Simulation summary

r2SCAN meta-GGA gives YInAl4N6 (Cm, #8) a cell volume V of 291.2 Å³ and a number of atoms in the cell of 24.
vdW-DF2 predicts that CeNi2Al3 (P6/mmm, #191) has a cell volume V (Z = 1) of 103.4 Å³.
rVV10 gives C28H26Pb2 (P-1) a cell volume V (Z = 1) of 581.7 Å³.
GGA-PBEsol predicts that L10 TaIr has a cell volume V (Z = 1) of 31.24 Å³.
r²SCAN+rVV10 predicts that Ba6PdBi2 (P-62m, #189) has a cell volume V of 369.3 Å³ and a number of formula units Z of 1.
PET-OMat-S (machine-learned potential) predicts that In4AlN3As2 (Cm, #8) has a cell volume V (20 atoms) of 382.2 Å³ and a volume per atom of 19.11 Å³.
r2SCAN meta-GGA predicts that Li3Y2AsP2 (R-3m) has a cell volume V (hexagonal axes) of 876.5 Å³ and a number of atoms in the cell of 48.
r²SCAN+D3(BJ) gives ZrSn2S4Se2 (C2/m, #12) a cell volume V of 436.0 Å³ and a number of formula units Z of 2.
r2SCAN meta-GGA predicts that ZnSnTeO6 (P321, #150) has a cell volume V of 311.9 Å³, a number of atoms in the cell of 27 and a volume per atom of 11.55 Å³.
GGA-PBE predicts that Cu6SnGa (Pmm2) has a cell volume V of 110.9 Å³ and a number of atoms in the cell of 8.
HSE12 gives Mo4C3 (R-3m) a cell volume V (hexagonal axes, 21 atoms) of 234.1 Å³ and a volume per atom of 11.15 Å³.
r2SCAN meta-GGA gives Sc2Rh3Sn (P-3m1, #164) a cell volume V (12 atoms) of 197.5 Å³.
MACE-MPA-0 (machine-learned potential) gives ZrTiN2 (P4/mmm) a cell volume V (4 atoms) of 44.51 Å³.
PET-MAD-S 1.6+D3(BJ) (machine-learned potential) gives In5N2P3 (R3m, #160) a cell volume V (hexagonal axes, 30 atoms) of 631.5 Å³.
MACE-MPA-0 (machine-learned potential) gives BaPtGaSn2 (I4mm) a cell volume V (10 atoms) of 258.8 Å³.
r2SCAN meta-GGA gives Rb2Bi2O5 (Pbam, #55) a cell volume V (Z = 2) of 333.4 Å³.
r2SCAN meta-GGA gives Ba2GaO3 (P2_1, #4) a cell volume V (24 atoms) of 480.7 Å³.
r2SCAN meta-GGA predicts that Ni3Nb7O20 (P-1, #2) has a cell volume V (30 atoms) of 342.3 Å³ and a volume per atom of 11.41 Å³.
GGA-PBE gives BaNi2In9 (P6/mmm) a cell volume V (12 atoms) of 298.4 Å³.
BEEF-vdW predicts that BaSi2 (P6/mmm, #191) has a cell volume V of 75.33 Å³, a number of formula units Z of 1 and a volume per atom of 25.11 Å³.
r2SCAN meta-GGA predicts that BeGeO3 (R-3c, #167) has a cell volume V (hexagonal axes, 30 atoms) of 248.4 Å³ and a volume per atom of 8.280 Å³.
r2SCAN meta-GGA gives CoAl2O4 spinel a cell volume V of 529.8 Å³ and a number of atoms in the cell of 56.
PET-MAD-S 1.6 (machine-learned potential) gives LaAl2C2 (P-3m1, #164) a cell volume V of 71.25 Å³ and a number of atoms in the cell of 5.
vdW-DF3-opt2 gives YTaGe (P4/nmm) a cell volume V of 124.3 Å³ and a number of formula units Z of 2.
MACE-MPA-0 (machine-learned potential) predicts that Nb2BiO6 (C2/m, #12) has a cell volume V (18 atoms) of 264.5 Å³.
r2SCAN meta-GGA predicts that LuLi (Pm-3m) has a cell volume V of 47.62 Å³ and a number of formula units Z of 1.
MACE-MPA-0 (machine-learned potential) predicts that ordered Cd0.5Zn0.5Se (Cm, #8) has a cell volume V (8 atoms) of 215.0 Å³ and a volume per atom of 26.87 Å³.
r²SCAN+rVV10 gives K2H2Po (C2/c) a cell volume V of 570.4 Å³ and a number of formula units Z of 4.
r2SCAN meta-GGA gives Na2LiAl13Te20 (P1) a cell volume V of 1167 Å³, a number of formula units Z of 1 and a volume per atom of 32.43 Å³.
GGA-PBEsol predicts that V5Cr3 (P4/mmm, #123) has a cell volume V (Z = 1) of 97.37 Å³.
PET-OMat-S (machine-learned potential) gives Pb3Ge2Se5 (R-3m, #166) a cell volume V (hexagonal axes, 30 atoms) of 809.2 Å³.
GGA-PBE predicts that TlNi2S2 (I4/mmm, #139) has a cell volume V of 186.9 Å³ and a number of formula units Z of 2.